With r²SCAN, we obtain for Mn₂FeOs₅ (space group Amm2) a cell volume V (Z = 2) of 214.1 Å³.
Calculations on Sr₄PbSe₅ (space group I4/m) with rev-vdW-DF2 yield a cell volume of 618.4 Å³ and a number of atoms in the cell of 20.
With r²SCAN, we obtain for Ba₂YV₃O₁₁ (space group P2₁/c) a unit cell volume of 1025 Å³ and a number of atoms in the cell of 68.
Calculations on ZrTi₅Ga₂N₂ (space group Amm2) with GGA-PBEsol yield a volume of the conventional unit cell of 277.0 Å³, a number of formula units Z of 2 and a volume per atom of 13.85 Å³.
With GGA-PBEsol, we obtain for WRh₂Co (space group Cmcm) a unit-cell volume of 208.4 Å³, a number of formula units Z of 4 and a volume per atom of 13.02 Å³.
With HSE, we obtain for LaOsSi₃ (space group I4mm) a cell volume V of 181.5 Å³ and a number of formula units Z of 2.
With r²SCAN, we obtain for TaTi₂W₃ (space group Amm2) a volume of the conventional unit cell (Z = 2) of 196.3 Å³.
With optPBE-vdW, we obtain for Sr₂Cd₂SiGe (space group P4mm) a volume of the conventional unit cell of 160.2 Å³ and a number of formula units Z of 1.
With HSE, we obtain for SnGe4SSe4 (space group R3m) a unit cell volume (hexagonal axes, 30 atoms) of 713.0 Å³ and a volume per atom of 23.77 Å³.
With GGA-PBEsol, we obtain for MgGa₅O₈ (space group F4̄3m) a cell volume V of 599.8 Å³ and a number of atoms in the cell of 56.
With CHGNet 0.3.0 (machine-learned potential), we obtain for RbCrS₂O₈ (space group P3̄) a cell volume of 177.5 Å³ and a number of formula units Z of 1.
Calculations on K24Ir8O33 (space group Fmm2) with r²SCANh yield a unit-cell volume (Z = 4) of 4558 Å³.
With GGA-PBEsol, we obtain for MgPd₅Se (space group P4/mmm) a unit-cell volume of 109.1 Å³, a number of formula units Z of 1 and a volume per atom of 15.59 Å³.
With r²SCAN, we obtain for HfTa₂Nb₂ (space group P1̄) a cell volume (Z = 1) of 93.95 Å³.
With PET-OMat-S (machine-learned potential), we obtain for Al₄SnSiTe₂ (space group I4̄) a unit cell volume of 463.4 Å³ and a number of formula units Z of 2.
With r²SCAN, we obtain for Ta₄Mo (space group I4/m) a unit cell volume of 175.3 Å³, a number of atoms in the cell of 10 and a volume per atom of 17.53 Å³.
Calculations on hcp Cd (space group P6₃/mmc) with GGA-PBEsol yield a unit cell volume of 41.78 Å³, a number of atoms in the cell of 2 and a volume per atom of 20.89 Å³.
With HSE, we obtain for ZnCd₃S₄ (space group Pm3̄m) a conventional cell volume of 155.4 Å³ and a number of formula units Z of 1.
With DFT-LDA, we obtain for ZnAlBiTe (space group R3m) a unit cell volume (hexagonal axes, Z = 3) of 352.8 Å³.
Calculations on SrPdAuSn2 (space group I-4m2) with r²SCAN yield a unit cell volume (Z = 2) of 246.5 Å³ and a volume per atom of 24.65 Å³.
Calculations on FeV₂Si₂ (space group P4/mbm) with GGA-PBEsol yield a cell volume of 122.8 Å³, a number of formula units Z of 2 and a volume per atom of 12.28 Å³.
Calculations on HfTi3Si4 (space group Pm) with MACE-MPA-0 (machine-learned potential) yield a cell volume of 123.1 Å³ and a number of formula units Z of 1.
With GGA-PBEsol, we obtain for In₃Al₂P₄N (space group R3m) a cell volume V (hexagonal axes, 30 atoms) of 636.1 Å³.
With PET-OMat-S (machine-learned potential), we obtain for TiRu3Al2 (space group Cmmm) a volume of the conventional unit cell of 167.1 Å³ and a number of formula units Z of 2.
With r²SCAN+rVV10, we obtain for TlGeI2Cl (space group Cm) a conventional cell volume of 367.1 Å³ and a number of formula units Z of 2.
With EAM (force field), we obtain for omega-phase Zr a volume of the conventional unit cell of 69.97 Å³ and a number of atoms in the cell of 3.
Calculations on Zr₄NiCu (space group Cmmm) with r²SCAN yield a unit-cell volume of 226.7 Å³ and a number of atoms in the cell of 12.
Calculations on ZrFe₂Si₂ (space group I4/mmm) with r²SCAN yield a unit cell volume (10 atoms) of 142.6 Å³.
Calculations on MnPt₄Zn₃ (space group Pmmm) with MACE-MPA-0 (machine-learned potential) yield a unit-cell volume of 117.4 Å³, a number of formula units Z of 1 and a volume per atom of 14.68 Å³.
With SevenNet-l3i5 (machine-learned potential), we obtain for La3Cu (space group P4/mmm) (remark: doubtful: it relaxed to a cell whose proportions differ from the given one's by over 8%) a unit cell volume of 124.6 Å³ and a number of formula units Z of 1.
With CHGNet 0.3.0 (machine-learned potential), we obtain for CaBe₂As₂ (space group P3̄m1) a unit cell volume of 88.75 Å³, a number of formula units Z of 1 and a volume per atom of 17.75 Å³.
With PET-MAD-S 1.6 (machine-learned potential), we obtain for MgZn₂SeTe₂ (space group P3m1) a unit cell volume of 168.5 Å³ and a number of atoms in the cell of 6.